Simulation summary

With r²SCAN, we obtain for CaRh2GaSn (P4/nmm) an energy above the ground-state hull of 29 meV atom⁻¹, an atomisation energy per atom of 4.53 eV/atom, an electronic density of states at the Fermi level N(EF) of 0.47 per eV per atom, an unenhanced Sommerfeld coefficient γ of 5.55 mJ/(mol K²), a D_calc of 7.31 g/cm3 and a formation energy per atom including spin-orbit coupling of -0.710 eV/atom.